DFT results

r2SCAN predicts that MgRh3(SO4)6 (R3) has a mean atomic volume of 12.5 Å^3/atom. r2SCAN gives Ag5Ga (C2/m) a ħω_p (intraband, unscreened) of 7.72 eV, a minimum unscreened plasma energy over polarizations of 7.56 eV, a plasmonic quality factor −ε1/ε2 at 633 nm of 1.9, a fraction of incident sunlight absorbed by an opaque specimen of 17 %, a daylight transmittance of a 10 nm film of 36 % and a hyperbolic spectral bandwidth Δ(ħω) of 0.00 eV. r2SCAN+rVV10 with HSE06 band edges gives v_Se in AgCd2InSe4 (I-42m) (remark: further charges may be stable) a charge-state transition level (2+/0) referenced to the VBM of 0.48 eV and a charge-state transition level (2+/0) under the CBM of 0.72 eV. r2SCAN predicts that La3Zn2Sn2 (Immm) has a net magnetization of 0.00 μ_B/atom. HSE06 gives a (100)-oriented CuCd2(PO4)2 surface (P-1) (outermost layer half a plane of Cu, subsurface O, from the bulk band edges) a surface ionization potential of 7.80 eV. r2SCAN gives Sr5BiNi2O10 (I4/mmm) a mean atomic volume of 13.7 Å^3/atom. r2SCAN predicts that a (100)-oriented LaIr2GaSi surface (P4/nmm) (outermost layer LaIr2GaSi, subsurface LaIr2GaSi) has an outward relaxation of surface La atoms relative to the slab center of -0.03 Å, an outward relaxation of surface Ga atoms relative to the slab center of 0.09 Å and an outward relaxation of surface Si atoms relative to the slab center of 0.08 Å. anisotropic Eliashberg theory in r2SCAN gives Y2AgAl3 (R-3m) (spin-orbit: if heavy) a r2SCAN superconducting critical temperature from the anisotropic Eliashberg equations with any spin–orbit coupling (SOC) correction applied of 0.1 K.